Computed values

MS2 predicts that AgI (silver iodide) in Pm-3m, #221 has a unit cell volume of 53.88 Å³ and a number of formula units Z of 1.

r2SCAN+rVV10 predicts that Ge5Te3 in P21/m, #11 has a unit cell volume of 432.8 Å³ and a number of formula units Z of 2.

PET-MAD-S 1.6 (machine-learned potential) gives lanthanum tin germanide (La2SnGe2) in P4/mbm, #127 a unit cell volume of 263.2 Å³ and a number of atoms in the cell of 10.

r2SCAN+rVV10 predicts that palladium nickel telluride (Pd2NiTe6) in P-31m, #162 has a unit cell volume (9 atoms) of 215.7 Å³.

DFT-r2SCAN gives thulium platinum boride (TmPt2B) in P6222, #180 a unit cell volume (12 atoms) of 190.4 Å³.

DFT-PBE gives GeSn5N8 in Pm, #6 a unit cell volume of 227.3 Å³ and a number of atoms in the cell of 14.

vdW-DF3-opt2 predicts that LaCu2GeSi in I4mm, #107 has a unit cell volume (10 atoms) of 173.5 Å³.

DFT-r2SCAN gives sodium lithium thallium antimonide (NaLiTlSb) in R3m, #160 a unit cell volume (hexagonal axes) of 350.4 Å³ and a number of formula units Z of 3.

DFT-PBEsol gives GeSiC2 in P3m1, #156 a unit cell volume of 88.83 Å³ and a number of atoms in the cell of 8.

DFT-PBE gives NiSO4 (nickel sulfate) in Cmcm, #63 a unit cell volume of 266.6 Å³ and a number of atoms in the cell of 24.

PET-OMat-S (machine-learned potential) predicts that silver copper antimonide (AgCu2Sb) in F-43m, #216 has a unit cell volume (Z = 4) of 270.8 Å³.

MACE-MPA-0 (machine-learned potential) gives Ag2Cu3 intermetallic in C2/m, #12 a unit cell volume (10 atoms) of 145.2 Å³.

HSE06+D3 predicts that CaUO2(SeO3)2 in P-1, #2 has a unit cell volume (Z = 2) of 356.6 Å³ and a volume per atom of 14.86 Å³.

PET-OMAD-S (machine-learned potential) predicts that Zn8S7Se in P3m1 has a unit cell volume (16 atoms) of 313.6 Å³ and a volume per atom of 19.60 Å³.

DFT-r2SCAN gives gallium indium arsenide (Ga4InAs5) in I-4m2, #119 a unit cell volume of 476.8 Å³ and a number of formula units Z of 2.

DFT-r2SCAN gives potassium calcium phosphide (KCaP) in P4/nmm, #129 a unit cell volume of 187.7 Å³ and a number of formula units Z of 2.

MACE-MPA-0 (machine-learned potential) predicts that Ca2Si3O8 in C2/m, #12 has a unit cell volume (26 atoms) of 278.6 Å³ and a volume per atom of 10.71 Å³.

DFT-PBEsol predicts that SrPbGe2O6 in P4/mmm, #123 has a unit cell volume (Z = 1) of 111.6 Å³.

DFT-PBEsol gives CuInTe2 in I-42d a unit cell volume (Z = 4) of 473.7 Å³.

DFT-PBEsol gives niobium molybdenum carbide (NbMoC2) in P-6m2, #187 a unit cell volume of 42.70 Å³, a number of atoms in the cell of 4 and a volume per atom of 10.67 Å³.

PET-MAD-S 1.6 (machine-learned potential) gives RaAs2O6 in P-31m, #162 a unit cell volume of 126.1 Å³ and a number of atoms in the cell of 9.

DFT-r2SCAN predicts that AgTl3 in Pm-3m has a unit cell volume (Z = 1) of 106.0 Å³.

DFT-r2SCAN gives CoPt2Ni intermetallic in I4/mmm, #139 a unit cell volume (8 atoms) of 106.2 Å³ and a volume per atom of 13.27 Å³.

DFT-PBEsol gives chromium tungsten antimonide (Cr3WSb8) in P422, #89 a unit cell volume (12 atoms) of 239.3 Å³.